Simulation summary

Task: estimate the HSE06 + spin-orbit coupling result for holes in BeSiAsP [I212121].
Answer: Seebeck coefficient at 900 K (doping 1e+18 per cm³) 661 μV/K, Seebeck coefficient at 900 K (doping 1e+19 per cm³) 464 μV/K, Seebeck coefficient at 900 K (doping 1e+20 per cm³) 273 μV/K and Seebeck coefficient at 900 K (doping 1e+21 per cm³) 115 μV/K

Q: What does r2SCAN + spin-orbit coupling give for electrons in BaGa4O7 [P63/m]?
A: The Seebeck coefficient at 900 K (doping 1e+18 per cm³) is -492 μV/K, the Seebeck coefficient at 900 K (doping 1e+19 per cm³) is -297 μV/K and the Seebeck coefficient at 900 K (doping 1e+20 per cm³) is -125 μV/K.

Task: estimate the r2SCAN + spin-orbit coupling result for mobile electrons in BaVO₆P [P2₁/c] (remark: The electrons are so heavy that they may hop rather than move in bands, which the calculation assumes).
Answer: Seebeck coefficient at 900 K (doping 1e+18 per cm³) -782 μV/K, Seebeck coefficient at 900 K (doping 1e+19 per cm³) -584 μV/K, Seebeck coefficient at 900 K (doping 1e+20 per cm³) -385 μV/K and Seebeck coefficient at 900 K (doping 1e+21 per cm³) -181 μV/K

Task: estimate the r2SCAN + spin-orbit coupling result for mobile electrons in TiIn₂O₅ [Pnma].
Answer: Seebeck coefficient at 900 K (doping 1e+18 per cm³) -492 μV/K, Seebeck coefficient at 900 K (doping 1e+19 per cm³) -297 μV/K and Seebeck coefficient at 900 K (doping 1e+20 per cm³) -124 μV/K

Task: estimate the r2SCAN + spin-orbit coupling result for mobile holes (h⁺) in In₄P₆N₁₂S [Cm] (remark: The undoped crystal's own electrons and holes change the coefficient by 10 μV/K or more up to 10¹⁹ per cm³ at 900 K, and the second set's often at heavier doping and lower temperature too. Those values hang on the gap, and on giving electrons and holes the same relaxation time. r2SCAN usually makes a gap too narrow. HSE06 gives these bands a gap of 1.52 eV).
Answer: Seebeck coefficient at 900 K (doping 1e+18 per cm³) 216 μV/K, Seebeck coefficient at 900 K (doping 1e+19 per cm³) 511 μV/K, Seebeck coefficient at 900 K (doping 1e+20 per cm³) 331 μV/K and Seebeck coefficient at 900 K (doping 1e+21 per cm³) 128 μV/K

Q: What does HSE06 + spin-orbit coupling give for mobile electrons in beta-SrNH?
A: The Seebeck coefficient at 900 K (doping 1e+18 per cm³) is -676 μV/K, the Seebeck coefficient at 900 K (doping 1e+19 per cm³) is -478 μV/K, the Seebeck coefficient at 900 K (doping 1e+20 per cm³) is -284 μV/K and the Seebeck coefficient at 900 K (doping 1e+21 per cm³) is -116 μV/K.

Task: estimate the HSE06 + spin-orbit coupling result for electrons in Lu2Ge2O7 [C2/m].
Answer: Seebeck coefficient at 900 K (doping 1e+18 per cm³) -523 μV/K, Seebeck coefficient at 900 K (doping 1e+19 per cm³) -326 μV/K and Seebeck coefficient at 900 K (doping 1e+20 per cm³) -147 μV/K

Q: What does HSE06 + spin-orbit coupling give for mobile electrons in SbO₅As [C2/c]?
A: The Seebeck coefficient at 900 K (doping 1e+18 per cm³) is -529 μV/K, the Seebeck coefficient at 900 K (doping 1e+19 per cm³) is -332 μV/K and the Seebeck coefficient at 900 K (doping 1e+20 per cm³) is -152 μV/K.